Computed values

Formula	Functional	Cell volume (12 atoms) [Å³]	Volume per atom [Å³]
TiO2-II	MS1	124.7	10.39